{"formula": "Nd2MnO4", "sg": "No. 139", "xc": "PBEsol", "remark": "doubtful", "largest spin moment on one atom [μB]": 2.807}
{"formula": "IrAsTe", "sg": "No. 31", "xc": "rev-vdW-DF2", "volume [Å³ per atom]": 21.4}